| compound | symmetry | system | theory | formation energy of interstitial H⁺ at the valence-band top [eV] |
|---|---|---|---|---|
| ordered GeTe₀.₅Se₀.₅ | Pm | H interstitial | r2SCAN+rVV10, against HSE06's band edges | 1.88 |